Calculations on a ZrO2(111) [Fm-3m]/LaOS(110) [Cmce] heterostructure with r2SCAN+rVV10 with HSE06 band edges yield a valence offset (film less substrate) of -3.26 eV and a conduction offset (film less substrate) of -0.781 eV. Calculations on a BaSiF6(10-10) [R-3m]/Nb2O5(111) [C2/c] heterostructure with r2SCAN+rVV10 with HSE06 band edges yield a valence offset (film less substrate) of -2.80 eV and a conduction offset (film less substrate) of 3.41 eV. Calculations on a KAs(001) [P212121]/KErS2(0001) [R-3m] heterostructure with r2SCAN+rVV10 with HSE06 band edges (remark: 4f levels left out) yield a valence offset (film less substrate) of 1.57 eV and a conduction offset (film less substrate) of -0.286 eV. Calculations on a CdP2(100) [Pna21]/Cu2CdSnS4(103) [I-42m] heterostructure with r2SCAN+rVV10 with HSE06 band edges yield a valence offset (film less substrate) of -0.0368 eV and a conduction offset (film less substrate) of 1.01 eV. With r2SCAN+rVV10 with HSE06 band edges, we obtain for a Li3NbO4(100) [I-43m]/ZnAl2O4(100) [Fd-3m] heterostructure a valence offset (film less substrate) of 0.790 eV and a conduction offset (film less substrate) of 0.234 eV. With r2SCAN+rVV10 with HSE06 band edges, we obtain for Fddd Sc2Se3(001) on Pnma LaGaO3(001) a valence offset (film less substrate) of 1.87 eV and a conduction offset (film less substrate) of -2.38 eV. With r2SCAN+rVV10 with HSE06 band edges, we obtain for I4/mmm KrF2(112) on Pbam PbZrO3(100) a valence offset (film less substrate) of -1.15 eV and a conduction offset (film less substrate) of -0.05 eV. Calculations on P4/nmm BiOF(001) on Fm-3m Cs2TeCl6(100) with r2SCAN+rVV10 with HSE06 band edges yield a valence offset (film less substrate) of -1.57 eV. Calculations on an AgYTe2(100) [P-421m]/TiO2(100) [P42/mnm] heterostructure with r2SCAN+rVV10 with HSE06 band edges yield a valence offset (film less substrate) of 2.87 eV and a conduction offset (film less substrate) of 0.94 eV. With r2SCAN+rVV10 with dielectric-dependent hybrid r2SCAN band edges, we obtain for a SiGe(110) [F-43m]/BeTe(110) [F-43m] heterostructure (remark: not checked against measurements) a valence offset (film less substrate) of 0.92 eV and a conduction offset (film less substrate) of -0.79 eV. With r2SCAN+rVV10 with HSE06 band edges, we obtain for a SrTiO3(100) [Pm-3m]/Sr2TiO4(001) [I4/mmm] heterostructure a valence offset (film less substrate) of 0.320 eV and a conduction offset (film less substrate) of 0.121 eV. With r2SCAN+rVV10 with HSE06 band edges, we obtain for a WO3(001) [P4/nmm]/LaAlO3(100) [Pm-3m] heterostructure a valence offset (film less substrate) of -0.596 eV and a conduction offset (film less substrate) of -3.80 eV. Calculations on P4/mmm TlAlF4(001) on P21/c TaON(100) with r2SCAN+rVV10 with HSE06 band edges yield a valence offset (film less substrate) of 0.250 eV and a conduction offset (film less substrate) of 2.44 eV. With r2SCAN+rVV10 with HSE06 band edges, we obtain for Fd-3m Ge(110) on P-4m2 Si3Ge(112) [diamond structure (110)] a valence offset (film less substrate) of 0.654 eV and a conduction offset (film less substrate) of 0.500 eV. Calculations on an InGa3N4(010) [Cm] [wurtzite (11-20)]/Ta3N5(110) [Cmcm] heterostructure with r2SCAN+rVV10 with HSE06 band edges yield a valence offset (film less substrate) of -0.27 eV and a conduction offset (film less substrate) of -0.31 eV. With r2SCAN+rVV10 with HSE06 band edges, we obtain for a CaMg2Sb2(0001) [P-3m1]/InSe(0001) [R3m] heterostructure a valence offset (film less substrate) of 1.57 eV and a conduction offset (film less substrate) of 1.62 eV.